clinopyroxene CaZnGe2O6 (space group #15), Ge vacancy, in the growth regime where the defect forms most readily | r2SCAN with HSE06 band edges | formation energy with Fermi level at valence band top (charge +2) 2.46 eV | formation energy with Fermi level at valence band top (charge +1) 3.27 eV | formation energy with Fermi level at valence band top (charge 0) 4.45 eV | formation energy with Fermi level at valence band top (charge -1) 6.74 eV | formation energy with Fermi level at valence band top (charge -3) 12.37 eV | formation energy with Fermi level at valence band top (charge -4) 15.66 eV
orthorhombic PbErCuS3 (space group #63) | r2SCAN shifted to the HSE06 gap | refractive index at long wavelengths 2.84 | electronic permittivity 8.05 | refractive index at 589 nm 3.10 | birefringence at long wavelengths 0.122 | birefringence at 589 nm 0.150 | onset of direct absorption at 1 per μm 2.67 eV
orthorhombic Zr3NiO (space group #63), (010) plane strained biaxially by +0.75% | r²SCAN | energy relative to the unstrained cell 1.654 meV/atom | mean in-plane stress, positive in tension 2.183 GPa
orthorhombic BiSbO3 (space group #33), under uniaxial strain of +3% in the [100] direction, other dimensions fixed | r²SCAN | mean distance to the nearest neighbour 2.020 Å | shortest distance from Sb to its first shell of neighbours 1.967 Å | longest distance from Sb to its first shell of neighbours 2.016 Å
trigonal Al3PAsSb (space group #156) | GGA-PBEsol (remark: doubtful) | static permittivity 12.1
cubic Pt3Bi2Se2 (space group #199) | r²SCAN | mean Bader basin volume (Pt) 21.8 Å³ | mean Bader basin volume (Bi) 23.8 Å³ | mean Bader basin volume (Se) 23.2 Å³
monoclinic Ba2TiSe5 (space group #14) | r2SCAN+rVV10 | elastic constant (C11) 58.5 GPa | elastic constant (C12) 33.2 GPa | elastic constant (C13) 24.1 GPa | elastic constant (C22) 54.0 GPa | elastic constant (C23) 23.3 GPa | elastic constant (C33) 77.9 GPa
tetragonal Bi2O2Te (space group #139) | r2SCAN+SOC (remark: The undoped crystal's own electrons and holes change the coefficient by 10 μV/K or more up to 10²⁰ per cm³ at 300 K, up to 10²⁰ at 600 K and up to 10²⁰ at 900 K, and the second set's often at heavier doping and lower temperature too. Those values, of which some even have their sign reversed, hang on the overlap, and on giving electrons and holes the same relaxation time. r2SCAN can close a real gap. HSE06 gives these bands a gap of 0.05 eV) | undoped Seebeck coefficient (300 K) 18 μV/K | undoped Seebeck coefficient (600 K) -3 μV/K | undoped Seebeck coefficient (900 K) -14 μV/K
monoclinic C7H8Se (space group #4) | HSE06+D3 | volume 10.9 Å³ per atom
orthorhombic BaLuAgSe2S (space group #63) | r2SCAN+rVV10 | volume 24.9 Å³ per atom
Cs2CO3 (space group P63/mmc) | r²SCAN | gap slope with pressure 222 meV/GPa | computed gap slope with log volume -5.25 eV | computed least direct gap slope with log volume -5.25 eV | hydrostatic bulk modulus 23.7 GPa
hexagonal Rb6HgS4 (space group #186) | r2SCAN and r2SCAN+rVV10 | electronic permittivity 3.63 | ionic permittivity 3.88 | refractive index 1.90 | birefringence 0.017 | reflectance below the gap 0.097 | electronic polarisability 40.7 Å³ per formula unit
monoclinic Ba2MnO3 (space group #15) | r2SCAN+U | net moment 0.00 μB per atom
hexagonal Hf2NiAl3 (space group #194) | r²SCAN | permittivity at 633 nm (ε1) 5.3 | permittivity at 633 nm (ε2) 21
tetragonal La9In2Al (space group #123) | r²SCAN | states at the Fermi level 1.30 per eV per atom
tetragonal Ti5AlSb2 (space group #140) | r²SCAN | mean on site force constant (Ti) 135 N/m | mean on site force constant (Al) 166 N/m | mean on site force constant (Sb) 176 N/m